| Crystal | Symmetry | Functional | Highest polar longitudinal frequency [cm-1] |
|---|---|---|---|
| Ag₂AlAsS₄ | P1 | DFT (r2SCAN) | 526 |